| compound | symmetry | theory | remark | result |
|---|---|---|---|---|
| Cu1 Pt1 Sc1 Sn1 | F-43m | LAK | - | unit cell volume (Z = 4) 281.8 Å³ |
| double perovskite Ba2MgTeO6 | - | r2SCAN | - | unit cell volume (40 atoms) 538.8 Å³ |
| Cd2 Mg2 S3 Se1 | Pmm2 | PET-OMat-S (machine-learned potential) | - | unit cell volume 161.4 Å³; number of atoms in the cell 8 |
| V2IrNiSi2 | R3m | PET-OMat-S (machine-learned potential) | - | unit cell volume (hexagonal axes) 266.4 Å³; number of atoms in the cell 18 |
| Cd3 Hg3 S4 Se2 | P3m1 | r2SCAN | - | unit cell volume (Z = 1) 322.2 Å³; volume per atom 26.85 Å³ |
| rock-salt indium nitride | - | r²SCAN+SOC | - | unit cell volume (Z = 4) 100.8 Å³ |
| Mn1 Ru4 Si3 | I4/mmm | PBEsol | - | unit cell volume 198.5 Å³; number of atoms in the cell 16 |
| Au2SnSb2 | R-3m | HSE06 | - | unit cell volume (hexagonal axes) 359.3 Å³; number of formula units Z 3 |
| Al2 As1 Ga2 P3 | Pm | GFN1-xTB (tight binding) | - | unit cell volume (8 atoms) 176.2 Å³ |
| Hf3 O8 Pb1 | P2 | r2SCAN | - | unit cell volume (12 atoms) 151.1 Å³ |
| La1 P1 Pt3 | P4mm | PET-MAD-S 1.6 (machine-learned potential) | - | unit cell volume 92.44 Å³; number of formula units Z 1 |
| Co2 Ge1 Li1 | Fm-3m | r2SCAN | - | unit cell volume (Z = 4) 172.3 Å³; volume per atom 10.77 Å³ |
| S6 Ta2 W1 | C2/m | r²SCAN+D3(BJ) | - | unit cell volume (18 atoms) 341.1 Å³ |
| As1 Co1 La1 | I4_1md | r²SCAN+rVV10 | doubtful: a missing or small moment may come from starting with too little spin, or none | unit cell volume (Z = 4) 241.0 Å³ |
| Ag1 Cr4 In1 Se8 | F-43m | r2SCAN | - | unit cell volume (Z = 4) 1253 Å³ |
| Cd1 K2 N12 | I-4 | r2SCAN | - | unit cell volume 540.3 Å³; number of atoms in the cell 30 |